compound, symmetry, system, functional, O vacancy formation energy under O-poor conditions with the Fermi level at mid-gap [eV]
Zr3HfSr2Ba2O12, "Pc, No. 7", vacant O site, "the study of a defect (r²SCAN, against HSE06's band edges)", -2.01